Simulation summary

When tetragonal ordered Hf0.5Zr0.5Al3 in I4mm is calculated with r2SCAN, the lightness (L*) is 81, the CIELAB a* is 1, the color parameter b* is 2 and the chroma in the CIE L*a*b* colour space is 2.
When rhombohedral MnCN2 in R-3m is calculated with PBEsol+DMFT, the largest long-lived d-shell local moment in the paramagnetic state is 4.765 μB and the maximum equal-time d-shell moment is 4.790 μB.
We ran r²SCAN+rVV10 on rhombohedral Rb2NaAmI6 in R-3m and found that its hull distance is 75 meV/atom, its E_coh is 2.89 eV per atom, its density is 4.41 g/cc and its formation energy with SOC is -1.479 eV per atom.
When triclinic CuIn2PuO8 in P-1 is calculated with r²SCAN+U, the hull distance is 104 meV/atom, the density is 7.25 g/cc and the formation energy with SOC is -1.808 eV per atom.
When wurtzite CdS in P63mc is calculated with r²SCAN and r²SCAN+rVV10 (remark: signs depend on the cell's orientation), the r33^el is -1.74 pm/V, the r13^el is 0.93 pm/V and the r51^el is 0.91 pm/V.
We ran r2SCAN on PdPt2Zn3 in P4/mmm and found that its partial DOS of Pd 4d states at EF per eV and Pd atom is 0.12, its partial DOS of Pt 5d states at EF per eV and Pt atom is 0.13 and its partial DOS of Zn 3d states at EF per eV and Zn atom is 0.008.
We ran r²SCAN+rVV10 and r²SCAN on monoclinic LaGaSe2 in Cm and found that its most intense Raman peak is 127 cm-1, its area percentage of the strongest Raman peak is 20, its scattering efficiency of the strongest Raman-active phonon is 12000 ×10⁻⁹ per cm per sr, its Raman scattering efficiency dS/dΩ summed over all modes is 59000 ×10⁻⁹ per cm per sr and its directionally averaged high-frequency permittivity is 11.53.
We ran r2SCAN on tetragonal Li2Sr2Nb4O13 in I4/mmm and found that its hole effective mass in the ab plane is 2.5 m_0 and its hole mass parallel to the c-axis is 24 m_0.
When monoclinic Sr2EuRhO6 in P2_1/c is calculated with r2SCAN, the dNN(Rh–O) is 1.94 Å, the dNN(Eu–O) is 2.24 Å and the dNN(Sr–O) is 2.52 Å.
We ran r²SCAN+rVV10 on orthorhombic C2H7IN6 in Pna2_1 and found that its hull distance is 281 meV/atom, its E_coh is 3.89 eV per atom, its density is 2.12 g/cc and its formation energy with SOC is -0.018 eV per atom.
We ran r2SCAN on PbB4O7 in Pmn21 and found that its highest polar LO phonon frequency is 1333 cm-1.
When substitutional Nb on the Cu site in cubic CuBC4N4 in P-43m (1 in 4) is calculated with HSE06, the unit cell dimension a is 5.463 Å, the average bond length at the dopant site (4 nearest neighbors) is 2.041 Å and the relative change in volume per atom is 1.427 %.
When CaLa4Al5 in P4/mmm is calculated with r2SCAN, the interband contribution to ε2 at 3 eV is 11 and the interband contribution to ε2 at 5 eV is 4.3.
We ran r2SCAN on orthorhombic CaSc2O4 in Pnma and found that its specific heat capacity at 300 K is 0.720 J g⁻¹ K⁻¹.
We ran r²SCAN+U on orthorhombic KMn4(PO4)3 in Pnma and found that its hull distance is 0.0 meV/atom and its density is 3.40 g/cc.
When hexagonal Sc3RhPd2Sn3 in P-62m is calculated with r2SCAN, the volume is 19.1 A^3/atom.